Calculations on the Sn2S3 (001)/SnO2 (110) heterojunction with r2SCAN+rVV10 with HSE06 band edges yield a valence offset (film less substrate) of 2.71 eV and a conduction offset (film less substrate) of 1.08 eV. With r2SCAN meta-GGA, we obtain for CuMgSr [C2/m] a resistivity times mean free path along worst axis of 24.6 ×10⁻¹⁶ Ω m². Calculations on NbAu2 on a Si (110) substrate with r2SCAN with HSE06 band edges (remark: this method failed its lab check) yield an electron barrier of 0.60 eV and a hole barrier of 0.52 eV. Calculations on an indium substitutional on hafnium complexed with a lutetium substitutional on hafnium in baddeleyite-type HfO2 with r2SCAN meta-GGA (remark: the host may rearrange around In_Hf–Lu_Hf(0)) yield a metastable transition level above valence band (0/-1) of 0.59 eV. Calculations on CsNO2 [P3121] with PBE0 yield a computed widest gap near the Fermi level of 5.085 eV and a computed gap between filled and empty levels of 5.085 eV. With r2SCAN meta-GGA, we obtain for BiInIr2Nb2 [I-42d] an electron density of states mass of 0.49 m_e, an effective density of conduction states at 300 K of 8.7e+18 per cm³, a distance to the next conduction band of 0.00 eV, a hole mass of 0.46 m_e, a hole density of states mass of 0.78 m_e and an effective density of valence states at 300 K of 1.7e+19 per cm³. With r2SCAN meta-GGA, we obtain for Cu2YSi2 [I4/mmm] a superconducting temperature at other mu star (0.10) of 0.00 K and a superconducting temperature at other mu star (0.16) of 0.00 K. In the lab, TaB2 (P6/mmm) shows a density of 12.6 g/cm³ (AlB2 type, X-ray density) and a cohesive energy of 7.269 eV per atom (derived from the formation enthalpy). With r2SCAN meta-GGA, we obtain for AlB2-type TaB2 a density of 12.30 g/cm³, an energy above competing phases of 65 meV/atom, a cohesive energy of 7.46 eV/atom and a states at Fermi level of 0.31 per eV per atom. Calculations on InMg2Sr6 [Fmmm] with r2SCAN meta-GGA yield an elastic constant (C44) of 15.5 GPa, an elastic constant (C55) of 10.1 GPa and an elastic constant (C66) of 15.4 GPa. Calculations on a sulfur substitutional on oxygen complexed with a zirconium substitutional on gallium in monoclinic Ga2O3 with HSE06 hybrid DFT (remark: S_O–Zr_Ga(+5) may not be converged; the host may rearrange around S_O–Zr_Ga(+5)) yield a transition level above valence band (+5/+3) of 0.98 eV and a transition level below conduction band (+5/+3) of 3.21 eV. Calculations on TiO2-HfO2-Y2O3 glass (26.3 mol% HfO2 and 5.3 mol% Y2O3, balance TiO2) with r2SCAN+rVV10 (remark: a learned potential made the glass) yield a mean Born charge (Hf) of 5.34 e, a mean Born charge (O) of -2.56 e, a mean Born charge (Ti) of 4.99 e and a mean Born charge (Y) of 4.19 e. Calculations on Nb4TaTi3 [Immm] with r2SCAN meta-GGA yield a states at Fermi level with spin-orbit coupling of 1.38 per eV per atom and a cohesive energy with spin-orbit coupling of 5.82 eV/atom. Calculations on Sc3As2S [Immm] with r2SCAN+rVV10 yield a shear modulus of 68 GPa and a Young's modulus of 166 GPa. Calculations on a carbon substitutional on oxygen in B1 BaO (in the growth that favours it most) with r2SCAN with HSE06 band edges (remark: further charges may be stable) yield a formation energy with Fermi level at valence band top (charge 0) of 3.22 eV and a formation energy with Fermi level at valence band top (charge -1) of 5.99 eV. With HSE06 hybrid DFT, we obtain for Sc2La2O5 [Imma] a computed band gap of 0.0 eV. With HSE06 with spin–orbit coupling, we obtain for holes in WO2Cl2 [Pmc21] a highest power factor over relaxation time (300 K) of 26 ×10¹⁰ W/(m K² s), a highest power factor over relaxation time (600 K) of 40 ×10¹⁰ W/(m K² s) and a highest power factor over relaxation time (900 K) of 42 ×10¹⁰ W/(m K² s). Calculations on BiLaLi2SeS3 [Pm] with DFT (PBEsol) yield a mean electronic relative permittivity of 8.091 and a long-wavelength refractive index (mean over directions) of 2.845. With HSE06 with spin–orbit coupling, we obtain for negative charge carriers (e⁻) in Al4GaAgS8 [P-42m] a Seebeck coefficient at 600 K (doping 1e+18 per cm³) of -588 μV/K, a Seebeck coefficient at 600 K (doping 1e+19 per cm³) of -395 μV/K, a Seebeck coefficient at 600 K (doping 1e+20 per cm³) of -231 μV/K and a Seebeck coefficient at 600 K (doping 1e+21 per cm³) of -104 μV/K. With rVV10, we obtain for C5H9NO6S [P-1] (-1.5% uniaxial strain along [001]) an energy relative to the unstrained cell of 0.187 meV/atom and a uniaxial stress, positive in tension of -0.416 GPa. With r2SCAN meta-GGA, we obtain for ZnRhCa3 [Pmmn] an elastic constant (C44) of 2.4 GPa, an elastic constant (C55) of 25.0 GPa and an elastic constant (C66) of 30.0 GPa. Calculations on Ta3PdCu [I4mm] with r2SCAN meta-GGA yield an electrons per atom (filled shells, Ta 5d) of 4.0, a band centre from the Fermi level (filled shells, Ta 5d) of -2.19 eV, an electrons per atom (filled shells, Pd 4d) of 9.2, a band centre from the Fermi level (filled shells, Pd 4d) of -3.75 eV, an electrons per atom (filled shells, Cu 3d) of 9.6 and a band centre from the Fermi level (filled shells, Cu 3d) of -3.28 eV. Calculations on I-42d CdGeAs2(110) on I-42d CuInSe2(110) with r2SCAN+rVV10 yield a work of separation of 1.18 J/m², a shortest distance across of 2.36 Å and an interface dipole of -0.12 eV. With r2SCAN+rVV10, we obtain for CuC8H16S4Br [I4] a gap slope with pressure of 11.8 meV/GPa, a computed gap slope with log volume of -0.19 eV, a computed least direct gap slope with log volume of -0.35 eV and a hydrostatic bulk modulus of 16.3 GPa. With DD-r2SCANH, we obtain for Be2Si2SbAs3 [C2] a computed band gap of 1.4 eV. With DFT (PBEsol), we obtain for Mg2Zn2SeTe3 [R3m] (on the lattice of Cd2Mg2SeTe3) a lowest optical phonon at the zone centre (negative if imaginary) of 33.47 cm⁻¹. Calculations on ZnCaGe [P63/mmc] with r2SCAN meta-GGA yield a mean Bader basin volume (Ca) of 14.7 Å³, a mean Bader basin volume (Zn) of 20.5 Å³ and a mean Bader basin volume (Ge) of 30.5 Å³. Calculations on L12 SnNi3 (+1.6% uniaxial strain along [001], other dimensions held) with PET-OMAD-S (machine-learned potential) yield a lowest optical phonon at the zone centre (negative if imaginary) of 141.4 cm⁻¹. Calculations on Pd9HfMg2 [P4/mmm] with r2SCAN meta-GGA yield a unscreened plasma energy of free electrons of 4.54 eV, a least unscreened plasma energy over polarisations of 3.89 eV, a sunlight absorbed by an opaque piece of 40 %, a daylight through a 10 nm film of 13 %, a width of hyperbolic range of 0.00 eV and a mean interband ε2 from 800 to 2500 nm of 24. Calculations on AgSrGe [P-6m2] with r2SCAN meta-GGA yield an interband ε2 (3 eV) of 6.3 and an interband ε2 (5 eV) of 5.0. Calculations on the TiO2 (112) [I41/amd]/perovskite CaSnO3 (010) heterojunction with r2SCAN+rVV10 with HSE06 band edges yield a valence offset (film less substrate) of 0.248 eV and a conduction offset (film less substrate) of -0.368 eV. With r2SCAN+rVV10, we obtain for Ag3Pd2Li [P4/mmm] a bulk modulus of 102 GPa. Calculations on TiNa2Cl6 [R-3] with r2SCAN+rVV10 yield a layer strain when freed of 0.2 %, a layer spacing in the crystal of 5.56 Å and a shortest contact between layers of 3.62 Å.